Computed values

Formula, Space group, Functional, Result
TlBa2YS5, Cmc21, r2SCAN+rVV10, avg. Bader charge (Tl) 0.90 e; avg. Bader charge (Ba) 1.49 e; avg. Bader charge (Y) 2.02 e; avg. Bader charge (S) -1.18 e
Cd4SiS6, Cc, r2SCAN, avg. Bader charge (Cd) 0.97 e; avg. Bader charge (Si) 2.72 e; avg. Bader charge (S) -1.10 e
Sc₄Co₃In, P4/mmm, r2SCAN, avg. Bader charge (Sc) 1.42 e; avg. Bader charge (Co) -1.53 e; avg. Bader charge (In) -1.08 e
CaLaPtSi₃, Fmmm, r2SCAN, avg. Bader charge (Ca) 1.45 e; avg. Bader charge (La) 1.54 e; avg. Bader charge (Pt) -1.82 e; avg. Bader charge (Si) -0.39 e
Sr₂Se₃, C2/c, r2SCAN+rVV10, avg. Bader charge (Sr) 1.50 e; avg. Bader charge (Se) -1.00 e
Y4ZnC2S, P-6m2, r2SCAN, avg. Bader charge (Y) 1.79 e; avg. Bader charge (Zn) -1.09 e; avg. Bader charge (C) -2.30 e; avg. Bader charge (S) -1.46 e
Sc₄TaRu₅, P4/mmm, r2SCAN, avg. Bader charge (Sc) 1.49 e; avg. Bader charge (Ta) 1.32 e; avg. Bader charge (Ru) -1.45 e
C₂₀H₂₀MnN₂O₈, P1̄, r2SCAN+rVV10, avg. Bader charge (N) -1.35 e; avg. Bader charge (H) 0.19 e; avg. Bader charge (Mn) 1.57 e; avg. Bader charge (C) 0.37 e; avg. Bader charge (O) -1.25 e